DFT (PBEsol) predicts that ordered Sn₂.₅Si₀.₅N₄ (R-3m, No. 166) has a ΔEf of 0.0 eV/atom.

r2SCAN+rVV10 gives CaBr₂·2H₂O (C2/m, No. 12) a ΔEf of -1.5 eV/atom.

r2SCAN meta-GGA gives TbCoSi (Pnma, No. 62) a ΔEf of -0.7 eV/atom.

r2SCAN meta-GGA gives Cu₂NiInS₄ (I-42m, No. 121) a ΔEf of -0.5 eV/atom.

r2SCAN meta-GGA gives ReRh2Pt2 (I4/mmm) a ΔEf of -0.1 eV/atom.

r2SCAN+rVV10 predicts that Nb₄P₃N (P-6m2, No. 187) has a ΔEf of -1.1 eV/atom.

RPA@r2SCAN predicts that MgAgZn (P-6m2, No. 187) has a ΔEf of -0.1 eV/atom.

DFT (PBEsol) gives Pt₂CdGa (P4/mmm, No. 123) a ΔEf of -0.5 eV/atom.

r2SCAN meta-GGA predicts that Ca2LaInS4 (Imma) (Imma order with 62% unlike pairs) has a ΔEf of -2.0 eV/atom.

r2SCAN meta-GGA predicts that almandine (Fe₃Al₂Si₃O₁₂) has a ΔEf of -2.6 eV/atom. As measured, it has a formation enthalpy of -5265.5 kJ/mol (almandine, 298 K, assessed for consistency with phase equilibria).

MS-B86bl predicts that BeSiP2 (I-42d) has a ΔEf of -0.4 eV/atom.

r2SCAN+rVV10 predicts that Cs₂TaCl₄F₂ (C2/m, No. 12) has a ΔEf of -2.5 eV/atom.

r2SCAN meta-GGA predicts that SrCu₂Sn₂Bi₄ (P1, No. 1) has a ΔEf of -0.2 eV/atom.

vdW-DF-C09 gives AuGaGeSe4 (I-4) a ΔEf of -0.3 eV/atom.

OFR2 gives Sc₄FeAl₃ (P4/mmm, No. 123) a ΔEf of -0.4 eV/atom.

MS-PBEl predicts that MgCrF₆ (R-3, No. 148) (remark: doubtful: it includes the strain energy of another functional's geometry) has a ΔEf of -2.8 eV/atom.

r2SCAN+SOC gives SrMgAg₂In₂ (P-3m1, No. 164) a ΔEf of -0.3 eV/atom.

r2SCAN meta-GGA predicts that Ca8As2S5 (Cmc21) has a ΔEf of -2.1 eV/atom.

r2SCAN meta-GGA gives BaNd₂ZnO₅ (I4/mcm, No. 140) a ΔEf of -3.0 eV/atom.

r2SCAN meta-GGA gives NiPd8Al2 (Immm) a ΔEf of -0.4 eV/atom.

MS1 gives FrAuSe (Cmcm, No. 63) a ΔEf of -0.8 eV/atom.

DFT (PBEsol) predicts that Sc4Al3N7 (R-3m) has a ΔEf of -1.7 eV/atom.

r2SCAN+D3 gives CeRh₃ (Pm-3m, No. 221) a ΔEf of -0.7 eV/atom.

r2SCAN meta-GGA predicts that SrBi(BF₄)F₆ (P2₁/c, No. 14) has a ΔEf of -2.9 eV/atom.